Na2Sr4(O2)5 (space group C2/m) by DFT (r2SCAN) => volume 13.7 Å³/atom
rhombohedral barium palladium copper phosphide (Ba$_2$Pd$_6$CuP) (space group No. 166) by DFT (r2SCAN) => small-sphere absorption in water over the 400–700 nm range 20 μm²/μm³, small-sphere absorption in water over the 700–1350 nm range 5.6 μm²/μm³
tetragonal lithium beryllium arsenide (LiBeAs) (space group No. 129) by r²SCAN with spin–orbit coupling => intrinsic charge-carrier density (n$_i$, 900 K) 1.6e+16 cm^-3
tetragonal intermetallic WMoRh$_2$ (space group No. 123) by DFT (LDA) => lowest zone-center optical phonon frequency (negative if imaginary) 127.8 cm-1